Computed values

tetragonal BaC2Ni (space group I-4m2, #119) was studied in r²SCAN+rVV10, where its density equals 4.44 g/cm³, its energy above competing phases equals 62 meV/atom and its cohesive energy equals 5.71 eV/atom.